Simulation summary

LiOH·2H2O (P1) | r2SCAN+D4 | mass density: 1.57 g/cm3 | decomposition energy (negative if stable): 31 meV atom⁻¹
Li2CrS2Cl (#166) | DFT (r2SCAN) | mass density: 2.86 g/cm3 | decomposition energy (negative if stable): 4 meV atom⁻¹ | cohesion energy: 3.86 eV/atom
TaNb3S2 (P4mm) | r2SCAN+rVV10 | mass density: 8.52 g/cm3 | decomposition energy (negative if stable): 16 meV atom⁻¹ | cohesion energy: 6.59 eV/atom | electronic density of states at the Fermi level N(EF): 0.61 per eV per atom
CrS (P63/mmc) | DFT (r2SCAN) | mass density: 4.37 g/cm3 | decomposition energy (negative if stable): 27 meV atom⁻¹ | cohesion energy: 4.09 eV/atom | electronic density of states at the Fermi level N(EF): 0.40 per eV per atom [experimental value: density 4.85 g/cm³ (hexagonal); CrS (phase not stated): cohesive energy 824 kJ/mol (heats of formation)]
rhombohedral cesium lead fluoride | r2SCAN+rVV10 | mass density: 6.14 g/cm3 | decomposition energy (negative if stable): 8 meV atom⁻¹ | cohesion energy: 4.05 eV/atom [experimental value: CsPbF3 (Pm-3m): density 6 g/cm³]
LuB3C3 (#167) | DFT (r2SCAN) | mass density: 5.28 g/cm3 | cohesion energy: 6.86 eV/atom | electronic density of states at the Fermi level N(EF): 0.053 per eV per atom
lithium manganese oxide Li4Mn3O8 (#166) | r2SCAN+U | mass density: 3.85 g/cm3 | decomposition energy (negative if stable): 45 meV atom⁻¹
C14 SrMg2 (#194) | DFT (r2SCAN) | mass density: 2.40 g/cm3 | decomposition energy (negative if stable): -42 meV atom⁻¹ | cohesion energy: 1.85 eV/atom | electronic density of states at the Fermi level N(EF): 0.67 per eV per atom
lutetium nickel germanide LuNi2Ge2 (#139) | DFT (r2SCAN) | mass density: 9.43 g/cm3 | decomposition energy (negative if stable): -46 meV atom⁻¹ | cohesion energy: 4.93 eV/atom | electronic density of states at the Fermi level N(EF): 0.59 per eV per atom
nickel zirconium antimonide Ni2ZrSb (#194) | DFT (r2SCAN) | mass density: 8.68 g/cm3 | decomposition energy (negative if stable): 29 meV atom⁻¹ | cohesion energy: 4.97 eV/atom | electronic density of states at the Fermi level N(EF): 0.71 per eV per atom
Ru(SeO3)2 (#2) | DFT (r2SCAN) | mass density: 4.54 g/cm3 | cohesion energy: 3.96 eV/atom
Pb3Tc4O12 (P4/mmm) | DFT (r2SCAN) | mass density: 8.26 g/cm3 | cohesion energy: 5.05 eV/atom | electronic density of states at the Fermi level N(EF): 0.31 per eV per atom
CaHgPb6 intermetallic (#225) | DFT (r2SCAN) | mass density: 10.37 g/cm3 | cohesion energy: 2.60 eV/atom | electronic density of states at the Fermi level N(EF): 0.315 per eV per atom
magnesium titanium hydride MgTi2H7 (#166) | DFT (PBE) | mass density: 3.12 g/cm3 | decomposition energy (negative if stable): 71 meV atom⁻¹ | cohesion energy: 3.07 eV/atom | electronic density of states at the Fermi level N(EF): 0.40 per eV per atom
thallium bismuth fluoride TlBiF4 (#71) | r2SCAN+rVV10 | mass density: 8.56 g/cm3 | decomposition energy (negative if stable): 17 meV atom⁻¹ | cohesion energy: 3.82 eV/atom
potassium indium telluride KInTe2 (#140) | DFT (r2SCAN) | mass density: 4.07 g/cm3 | decomposition energy (negative if stable): 351 meV atom⁻¹ | cohesion energy: 2.49 eV/atom
Cu2ZnB2S5 (#20) | DFT (r2SCAN) | mass density: 4.12 g/cm3 | decomposition energy (negative if stable): 23 meV atom⁻¹ | cohesion energy: 4.17 eV/atom
thallium indium disulfide-III (#194) | DFT (r2SCAN) | mass density: 6.59 g/cm3 | decomposition energy (negative if stable): -34 meV atom⁻¹ | cohesion energy: 3.30 eV/atom
MgAlCrO4 spinel (#74) | r2SCAN+U | mass density: 4.00 g/cm3
potassium cyanate (#38) | DFT (r2SCAN) | mass density: 1.73 g/cm3 | cohesion energy: 5.08 eV/atom
HfNi4Be4 intermetallic (#137) | DFT (r2SCAN) | mass density: 7.85 g/cm3 | decomposition energy (negative if stable): 178 meV atom⁻¹ | cohesion energy: 4.74 eV/atom | electronic density of states at the Fermi level N(EF): 0.50 per eV per atom
nickel uranium oxide Ni2UO6 (#12) | r2SCAN+U | mass density: 7.71 g/cm3 | decomposition energy (negative if stable): 87 meV atom⁻¹
lithium manganese fluoride LiMnF4 (#13) | r2SCAN+rVV10 | mass density: 3.65 g/cm3 | decomposition energy (negative if stable): 14 meV atom⁻¹ | cohesion energy: 4.44 eV/atom
sodium magnesium phosphide Na3MgP (#129) | r2SCAN+rVV10 | mass density: 1.51 g/cm3 | decomposition energy (negative if stable): 46 meV atom⁻¹ | cohesion energy: 2.16 eV/atom | electronic density of states at the Fermi level N(EF): 0.21 per eV per atom